Ag₂HfBr₅Cl [Cm] was studied in rVV10, where its unit cell volume equals 518.1 Å³, its number of formula units Z equals 2 and its volume per atom equals 28.78 Å³.
InGa₂ [I4/mmm] was studied in PET-MAD-S 1.6 (machine-learned potential), where its unit cell volume (Z = 2) equals 124.1 Å³.
Within SevenNet-l3i5 (machine-learned potential), MoIrGeSi [Cmmm] is found to have a unit-cell volume of 231.7 Å³ and a number of atoms in the cell of 16.
HfZrTi₂As₂ [Cmmm] was studied in MACE-MPA-0 (machine-learned potential), where its conventional cell volume equals 415.7 Å³ and its number of atoms in the cell equals 24.
Within DFT-HSE06, Ta₂NbC₂Si [I4mm] is found to have a cell volume of 167.3 Å³ and a number of atoms in the cell of 12.
Mn₄Fe₇RhSi₄ [P4̄3m] was studied in DFT-PBEsol, where its cell volume V (Z = 1) equals 173.1 Å³.
SrAgIn2Sn [I4mm] was studied in DFT-r2SCAN, where its unit cell volume (10 atoms) equals 271.0 Å³.
NbAl5 [P6322] was studied in AM05, where its volume of the conventional unit cell (12 atoms) equals 191.8 Å³ and its volume per atom equals 15.98 Å³.
Within DFT-r2SCAN, Ni3Se8 [R-3] is found to have a unit cell volume (hexagonal axes, 33 atoms) of 638.6 Å³.
calcium metasilicate [Cmcm] was studied in PET-MAD-S 1.6 (machine-learned potential), where its conventional cell volume equals 187.5 Å³, its number of atoms in the cell equals 20 and its volume per atom equals 9.376 Å³.
lithium carbonate [C2/m] was studied in DFT-PBEsol, where its cell volume V equals 212.9 Å³ and its number of atoms in the cell equals 24.
Within DFT-PBE, Ba₂ZrTiO₆ [P4/mmm] is found to have a unit cell volume of 141.5 Å³, a number of formula units Z of 1 and a volume per atom of 14.15 Å³.